{"formula": "triclinic C12H9Br3N2Zn", "sg": "#2", "xc": "r²SCAN+rVV10", "energy above hull (E_hull) [meV per atom]": 248, "cohesive energy per atom [eV atom⁻¹]": 4.89, "crystal density [g/cm^3]": 2.37}
{"formula": "Cs3RbZn2Sn2", "sg": "Pm", "xc": "r²SCAN", "energy above hull (E_hull) [meV per atom]": 1, "cohesive energy per atom [eV atom⁻¹]": 1.78, "crystal density [g/cm^3]": 4.12, "heat of formation with spin-orbit effects included [eV atom⁻¹]": -0.252}
{"formula": "CdAt3", "sg": "C2", "xc": "r²SCAN+rVV10", "energy above hull (E_hull) [meV per atom]": 26, "crystal density [g/cm^3]": 7.02, "heat of formation with spin-orbit effects included [eV atom⁻¹]": -0.287}
{"formula": "monoclinic C16H18Br2Sn", "sg": "#4", "xc": "r²SCAN+rVV10", "energy above hull (E_hull) [meV per atom]": 138, "cohesive energy per atom [eV atom⁻¹]": 4.73, "crystal density [g/cm^3]": 1.99, "heat of formation with spin-orbit effects included [eV atom⁻¹]": -0.086}
{"formula": "rhombohedral SrGe7P12", "sg": "#148", "xc": "r²SCAN", "energy above hull (E_hull) [meV per atom]": 0.0, "cohesive energy per atom [eV atom⁻¹]": 3.66, "crystal density [g/cm^3]": 3.74}
{"formula": "triclinic Pb7Fe7F34", "sg": "#2", "xc": "r²SCAN+U", "energy above hull (E_hull) [meV per atom]": 4, "crystal density [g/cm^3]": 6.04, "heat of formation with spin-orbit effects included [eV atom⁻¹]": -2.559}
{"formula": "monoclinic K2TiF8", "sg": "#12", "xc": "r²SCAN", "energy above hull (E_hull) [meV per atom]": 24, "cohesive energy per atom [eV atom⁻¹]": 4.10, "crystal density [g/cm^3]": 2.61}
{"formula": "monoclinic Cs3VCl6", "sg": "#14", "xc": "r²SCAN+U+rVV10", "energy above hull (E_hull) [meV per atom]": 38, "crystal density [g/cm^3]": 3.25}
{"formula": "monoclinic N2TeS2", "sg": "#12", "xc": "r²SCAN+rVV10", "energy above hull (E_hull) [meV per atom]": 68, "cohesive energy per atom [eV atom⁻¹]": 3.60, "crystal density [g/cm^3]": 3.10, "heat of formation with spin-orbit effects included [eV atom⁻¹]": 0.058}
{"formula": "BiHg4S2Cl5", "sg": "P21", "xc": "r²SCAN+rVV10", "energy above hull (E_hull) [meV per atom]": 0.0, "cohesive energy per atom [eV atom⁻¹]": 2.27, "crystal density [g/cm^3]": 6.18, "heat of formation with spin-orbit effects included [eV atom⁻¹]": -0.718}
{"formula": "Cs6BaO4", "sg": "P63mc", "xc": "r²SCAN+rVV10", "energy above hull (E_hull) [meV per atom]": 11, "cohesive energy per atom [eV atom⁻¹]": 3.14, "crystal density [g/cm^3]": 5.47}
{"formula": "triclinic C10H13NO6", "sg": "#1", "xc": "r²SCAN+rVV10", "energy above hull (E_hull) [meV per atom]": 175, "cohesive energy per atom [eV atom⁻¹]": 4.81, "crystal density [g/cm^3]": 1.56}